Computed values

r²SCAN gives hexagonal In2NiSc6 (P-62m) a width of the photon-energy range with hyperbolic dispersion of 0.00 eV and an average interband contribution to Im(ε) in the 800–2500 nm range of 24.

r²SCAN predicts that tetragonal Au2MgZr (P4/mmm) has a width of the photon-energy range with hyperbolic dispersion of 0.00 eV and an average interband contribution to Im(ε) in the 800–2500 nm range of 28.

r²SCAN predicts that monoclinic Ag2Ba3In3 (C2/m) has a width of the photon-energy range with hyperbolic dispersion of 0.00 eV and an average interband contribution to Im(ε) in the 800–2500 nm range of 36.

r²SCAN predicts that orthorhombic Hf3PdRh2 (Cmmm) has a width of the photon-energy range with hyperbolic dispersion of 0.00 eV and an average interband contribution to Im(ε) in the 800–2500 nm range of 26.

r²SCAN predicts that Sc4PdAgZn2 (R-3m) has a width of the photon-energy range with hyperbolic dispersion of 0.00 eV and an average interband contribution to Im(ε) in the 800–2500 nm range of 14.

r²SCAN predicts that tetragonal Al3Y4Zn (P4/mmm) has a width of the photon-energy range with hyperbolic dispersion of 0.00 eV and an average interband contribution to Im(ε) in the 800–2500 nm range of 20.

r²SCAN predicts that rhombohedral Al2Au4LaMg (R-3m) has a width of the photon-energy range with hyperbolic dispersion of 0.00 eV and an average interband contribution to Im(ε) in the 800–2500 nm range of 45.

r²SCAN gives tetragonal BNNiZr (P4/nmm) a width of the photon-energy range with hyperbolic dispersion of 0.00 eV and an average interband contribution to Im(ε) in the 800–2500 nm range of 20.